Si7Ge4Sn3 [Cm] was studied in optB88-vdW, where its volume of the conventional unit cell equals 687.7 Å³ and its number of formula units Z equals 2.

Mo4Rh8Co3Ni [Cm] was studied in HSE06 hybrid DFT (remark: doubtful), where its volume of the conventional unit cell (Z = 2) equals 430.2 Å³.

BaAu4Bi4 [I4/m] was studied in r2SCAN meta-GGA, where its volume of the conventional unit cell equals 516.6 Å³ and its number of atoms in the cell equals 18.

HfSn3S7Se [R3m] was studied in DFT (PBEsol), where its volume of the conventional unit cell (hexagonal axes, 36 atoms) equals 842.7 Å³.

GaAl4P5 [R3m] was studied in DFT (PBE), where its volume of the conventional unit cell (hexagonal axes) equals 625.9 Å³, its number of formula units Z equals 3 and its volume per atom equals 20.86 Å³.

Zr2NCl2 [P-3m1] was studied in r²SCAN+rVV10, where its volume of the conventional unit cell equals 89.35 Å³ and its number of atoms in the cell equals 5.

Ge5Si3 [P3m1] was studied in GFN1-xTB (tight binding), where its volume of the conventional unit cell equals 187.4 Å³, its number of formula units Z equals 1 and its volume per atom equals 23.42 Å³.

Within DFT (PBEsol), Fe2Ni [Pnma] is found to have a volume of the conventional unit cell of 129.7 Å³ and a number of atoms in the cell of 12.

Within r2SCAN meta-GGA, KPt4Ge [Cmcm] is found to have a volume of the conventional unit cell (24 atoms) of 478.3 Å³ and a volume per atom of 19.93 Å³.

Within r2SCAN meta-GGA, W4IrRhAl6 [P-3m1] is found to have a volume of the conventional unit cell (Z = 1) of 172.1 Å³.

Within r2SCAN meta-GGA, Hf35TlSn3GeC28Sb10 [R3] is found to have a volume of the conventional unit cell (hexagonal axes, Z = 3) of 4182 Å³.

Within rVV10, ZrTiSnSe6 [P3m1] is found to have a volume of the conventional unit cell (Z = 1) of 227.5 Å³.

Al3N2As [P3m1] was studied in DFT (PBEsol), where its volume of the conventional unit cell (Z = 1) equals 81.38 Å³.

Tm2Ta3Ge4 [P21/c] was studied in r2SCAN meta-GGA, where its volume of the conventional unit cell equals 327.6 Å³ and its number of atoms in the cell equals 18.

SrPbCu2As2 [P-3m1] was studied in r²SCAN+SOC, where its volume of the conventional unit cell (Z = 1) equals 131.2 Å³.

Within DFT (PBE), Mg5ZnO6 [Cmmm] is found to have a volume of the conventional unit cell of 232.5 Å³, a number of atoms in the cell of 24 and a volume per atom of 9.688 Å³.